Simulation summary

Within HSE, nitrogen incorporated on the sulfur sublattice in trigonal Ca3SeS2 (P-3m1) is found to have a transition level above valence band (0/-1) of 1.09 eV and a transition level below conduction band (0/-1) of 2.02 eV.